Compound & Space group & Method & Result & observed \\
\hline
CoSbTe & P2/m, No. 10 & r2SCAN meta-GGA & E_above_hull 42 meV/atom; cohesive energy E$_c$ 3.32 eV per atom; DOS(E$_F$) 0.22 per eV per atom; bare Sommerfeld coefficient 1.59 mJ/(mol K²); crystal density 8.14 g/cm^3; formation enthalpy with spin-orbit coupling -0.131 eV per atom & CoSbTe (marcasite type, Pnnm): density = 8.11 g/cm³ (298 K, X-ray density) \\
AsGeNb & P4/nmm, No. 129 & PBEsol+DMFT & electronic specific-heat coefficient γ 2.412 mJ/(mol K²) & - \\
Fe-Ru-Rh compound FeRuRh$_4$ & Pmmm, No. 47 & r2SCAN meta-GGA & E_above_hull 78 meV/atom; cohesive energy E$_c$ 5.46 eV per atom; DOS(E$_F$) 1.04 per eV per atom; bare Sommerfeld coefficient 14.70 mJ/(mol K²); crystal density 11.65 g/cm^3 & - \\
Zr2SnGe3 & Pmma & r2SCAN, harmonic, at constant volume & C$_V$(298 K) from r2SCAN harmonic phonons 142.2 J/(mol K) & - \\
Ca2ZrTiO6 & P21/c & r2SCAN meta-GGA & C$_V$ at 50 K 22 J/(mol K); C$_V$ at 100 K 78 J/(mol K); C$_V$ at 200 K 159 J/(mol K); C$_V$ at 298 K 197 J/(mol K); C$_V$ at 600 K 234 J/(mol K); C$_V$ at 1000 K 244 J/(mol K) & - \\
Ca$_3$Ga$_3$O$_{14}$SbSi$_2$ & P321, No. 150 & r2SCAN meta-GGA & C$_V$ at 50 K 69 J/(mol K); C$_V$ at 100 K 175 J/(mol K); C$_V$ at 200 K 322 J/(mol K); C$_V$ at 298 K 409 J/(mol K); C$_V$ at 600 K 515 J/(mol K); C$_V$ at 1000 K 552 J/(mol K) & - \\
Sc$_2$Ru$_3$Si$_4$ (scandium ruthenium silicide) & C2/c, No. 15 & r2SCAN meta-GGA & E_above_hull 0.0 meV/atom; cohesive energy E$_c$ 6.00 eV per atom; DOS(E$_F$) 0.43 per eV per atom; bare Sommerfeld coefficient 9.00 mJ/(mol K²); crystal density 6.34 g/cm^3 & - \\
Eu2CaAsBr3 & P4/mmm & r2SCAN+rVV10 & E_above_hull 17 meV/atom; cohesive energy E$_c$ 4.10 eV per atom; DOS(E$_F$) 0.05 per eV per atom; bare Sommerfeld coefficient 0.84 mJ/(mol K²); crystal density 4.99 g/cm^3 & - \\